Calculated properties

| Formula | Symmetry | Functional | Result |
|---|---|---|---|
| Mg<sub>2</sub>Zn<sub>2</sub>Ga<sub>3</sub> | C2/m | r²SCAN | unscreened intraband plasma energy 8.09 eV; unscreened plasma energy (minimum over polarisation directions) 5.89 eV; lowest plasmon excitation energy 12.93 eV; plasmonic quality factor −ε<sub>1</sub>/ε<sub>2</sub> at 633 nm 0.99; total solar absorptance of an opaque surface 18 %; visible transmittance T<sub>vis</sub> at a film thickness of 10 nm 12 % |
| Ru3Ir | P63/mmc | r²SCAN | unscreened intraband plasma energy 8.28 eV; unscreened plasma energy (minimum over polarisation directions) 8.02 eV; lowest plasmon excitation energy 10.77 eV; total solar absorptance of an opaque surface 28 %; visible transmittance T<sub>vis</sub> at a film thickness of 10 nm 6 %; bandwidth of hyperbolic dispersion 0.00 eV |
| MgGa<sub>5</sub> | Cm | r²SCAN | unscreened intraband plasma energy 8.90 eV; unscreened plasma energy (minimum over polarisation directions) 8.65 eV; lowest plasmon excitation energy 13.56 eV; plasmonic quality factor −ε<sub>1</sub>/ε<sub>2</sub> at 633 nm 1.8; total solar absorptance of an opaque surface 11 %; visible transmittance T<sub>vis</sub> at a film thickness of 10 nm 9 % |
| TaNbRuRh | I-4m2 | r²SCAN | unscreened intraband plasma energy 6.84 eV; unscreened plasma energy (minimum over polarisation directions) 6.35 eV; lowest plasmon excitation energy 10.06 eV; total solar absorptance of an opaque surface 37 %; visible transmittance T<sub>vis</sub> at a film thickness of 10 nm 12 %; bandwidth of hyperbolic dispersion 0.00 eV |
| YPt<sub>8</sub>P<sub>2</sub> | C2/m | r²SCAN | unscreened intraband plasma energy 3.72 eV; unscreened plasma energy (minimum over polarisation directions) 3.20 eV; lowest plasmon excitation energy 19.69 eV; plasmonic quality factor −ε<sub>1</sub>/ε<sub>2</sub> at 633 nm 0.13; total solar absorptance of an opaque surface 40 %; visible transmittance T<sub>vis</sub> at a film thickness of 10 nm 22 % |
| Ti<sub>4</sub>Mn<sub>3</sub>Co | Pmmm | r²SCAN | unscreened intraband plasma energy 4.66 eV; unscreened plasma energy (minimum over polarisation directions) 4.07 eV; lowest plasmon excitation energy 15.72 eV; total solar absorptance of an opaque surface 44 %; visible transmittance T<sub>vis</sub> at a film thickness of 10 nm 25 %; bandwidth of hyperbolic dispersion 0.00 eV |
| Ti<sub>3</sub>NbIr | P-1 | r²SCAN | unscreened intraband plasma energy 3.23 eV; unscreened plasma energy (minimum over polarisation directions) 2.81 eV; lowest plasmon excitation energy 13.39 eV; plasmonic quality factor −ε<sub>1</sub>/ε<sub>2</sub> at 633 nm 0.06; total solar absorptance of an opaque surface 38 %; visible transmittance T<sub>vis</sub> at a film thickness of 10 nm 17 % |
| Mn<sub>2</sub>Al<sub>3</sub> | I4/mmm | r²SCAN | unscreened intraband plasma energy 3.95 eV; unscreened plasma energy (minimum over polarisation directions) 2.55 eV; lowest plasmon excitation energy 17.29 eV; plasmonic quality factor −ε<sub>1</sub>/ε<sub>2</sub> at 633 nm 0.13; total solar absorptance of an opaque surface 38 %; visible transmittance T<sub>vis</sub> at a film thickness of 10 nm 18 % |